Calculated properties

According to r2SCAN+rVV10, BaSb2S4 (P21/c) has a mean electron effective mass of 1.10 electron masses.
At the a dielectric-dependent hybrid with spin–orbit coupling level, Sr0.5Pb0.5Zr0.75Ti0.25O3/LaLuO3 on Sr0.5Pb0.5Zr0.75Ti0.25O3(001) (remark: this method failed a lab check: barrier for electrons) shows an electron barrier from the first layer into the second of 2.848 eV.
At the HSE06 hybrid DFT level, orthorhombic SnGaAg (Imm2) shows a calculated band gap of 0.00 eV.
At the r2SCAN meta-GGA level, Ag6AlSn (P4/mmm) shows an absorption of a small sphere in water (400 to 700 nm) of 23 μm²/μm³ and an absorption of a small sphere in water (700 to 1350 nm) of 1.7 μm²/μm³.
At the r2SCAN meta-GGA level, the (01-12) surface of Sc3Ti5N8 (R-3m) shows a surface energy of 1.42 J/m².
At the r2SCAN+rVV10 level, the cubic CdS(100)/cubic InP(100) interface, lattice match 2 shows a shortest distance across of 2.51 Å and an interface dipole of 0.639 eV.
At the r2SCAN+U level, the orthorhombic Mn2Ca4O7(100) surface (Cmce) (top layer 2 O, then 2 Ca, from the bulk band edges) shows a surface electron affinity of 1.05 eV.
According to r2SCAN meta-GGA, ThCr2Si2-type Ni2PrAs2 has a bulk modulus of 112 GPa.
According to r2SCAN meta-GGA, tetragonal Mn4ZrSi2 (P4_2/mnm) has an absorption of a small sphere in water (400 to 700 nm) of 15 μm²/μm³ and an absorption of a small sphere in water (700 to 1350 nm) of 5.1 μm²/μm³.
According to PET-OMat-S (machine-learned potential), FeCoZnSi (P4/mmm) (1 + 1 superlattice) has a bulk modulus of 173 GPa.
According to r2SCAN+rVV10, orthorhombic K2P2S6 (Immm) has an elastic constant (C44) of 10.0 GPa, an elastic constant (C55) of 1.7 GPa and an elastic constant (C66) of 4.9 GPa.
According to r2SCAN+rVV10, rhombohedral Y8CAs3Se3 (R-3m) has a band centre from the Fermi level (filled shells, As 4p) of -3.15 eV, an electrons per atom (filled shells, Se 4p) of 4.6 and a band centre from the Fermi level (filled shells, Se 4p) of -4.82 eV.
According to r2SCAN+rVV10, monoclinic PbGe3Se4 (Pm) has an energy above hull of 45 meV/atom, a cohesive energy of 3.57 eV/atom, a density of 6.21 g/cm³ and a formation energy with spin-orbit coupling of -0.281 eV/atom.
According to r2SCAN meta-GGA, monoclinic Ag2Mo2O11Se2 (C2/c) has an electrons per atom (filled shells, O 2p) of 4.8 and a band centre from the valence band top (filled shells, O 2p) of -3.52 eV.
According to DD-RSH-CAM, As-site S in orthorhombic Ga2Ca5As6 (Pbam) (site multiplicity 4, Wyckoff letter h, frac. coords 0.16 0.1 0.5) (remark: further charges may be stable) has a transition level above valence band (+1/-1) of 0.66 eV and a transition level below conduction band (+1/-1) of 0.09 eV.
According to r2SCAN with HSE06 band edges, Ge-site Sb in hexagonal CuLa3GeS7 (P6_3) has a unpaired electrons (charge +1) of 0.00, a unpaired electrons (charge 0) of 1 and a unpaired electrons (charge -1) of 0.00.
At the r2SCAN+rVV10 level, tetragonal Pd2Cs3Br7 (I4/mmm) shows a net magnetic moment of 0.00 μB per atom.
According to r2SCAN meta-GGA, K2NdP5O15 (Cc) has a bulk modulus of 52 GPa.
According to r2SCAN+rVV10, triclinic SbBr2Cl9 (P-1) has a calculated band gap of 1.99 eV.
According to r2SCAN+rVV10, tetragonal InY5Te4 (I4/m) has a width of the hyperbolic range of photon energy of 0.00 eV, a chroma C* of 9, a lightness L* of 66.4, a redness a* of 0.00, a yellowness b* of 9 and a least plasma energy over polarisations of 3.33 eV.
According to HSE06 hybrid DFT, NiIrCl6 (P-31c) has a sizes of the largest moments within atomic spheres (Ni) of 1.66 μB and a sizes of the largest moments within atomic spheres (Ir) of 0.58 μB.
According to r2SCAN meta-GGA, Ag2Zn9Al (P4/mmm) has a width of hyperbolic range of 0.00 eV and a mean interband ε2 from 800 to 2500 nm of 71.
According to r2SCAN+rVV10 shifted to the HSE06 gap, Cs3ScSb2 (Ibam) has a refractive index at 589 nm (along a) of 3.36, a refractive index at 589 nm (along b) of 3.34 and a refractive index at 589 nm (along c) of 3.13.
According to r2SCAN meta-GGA, tetragonal In5AsSb4 (I-4m2) has a bulk modulus of 45 GPa.
At the HSE06 hybrid DFT level, trigonal Sr3Ga3Ge2TaO14 (P321) shows a formation energy of -2.46 eV per atom.
According to HSE06 hybrid DFT, trigonal TiLiTl2Cl6 (P-3m1) has a formation energy of -1.61 eV per atom.
At the r2SCAN+rVV10 level, orthorhombic ZnBa2S3 (Pnma) shows an electrons per atom (filled shells, Ba 5p) of 6.0, a band centre from the valence band top (filled shells, Ba 5p) of -11.76 eV, an electrons per atom (filled shells, Zn 3d) of 10, a band centre from the valence band top (filled shells, Zn 3d) of -6.01 eV, an electrons per atom (filled shells, S 3p) of 5.4 and a band centre from the valence band top (filled shells, S 3p) of -1.43 eV.
According to MACE-MPA-0 (machine-learned potential), rhombohedral ZnCsAs3O6 (R3) has a lowest optical phonon at the zone centre (negative if imaginary) of 36.25 cm⁻¹.
According to HSE06 hybrid DFT, monoclinic Ga2AlInSe6 (Cm) has a lowest optical phonon at the zone centre (negative if imaginary) of 50.52 cm⁻¹.
According to r2SCAN+U and HSE06, monoclinic Sn3Mn2O8 (C2/m) has a static dielectric constant of 9.8.
At the r2SCAN meta-GGA level, Fe4Co5 (I4/mmm) shows a bulk modulus of 196 GPa.
According to HSE06 hybrid DFT, tetragonal Al4CuRh3 (P4/mmm) has a volume of 13.1 Å³ per atom.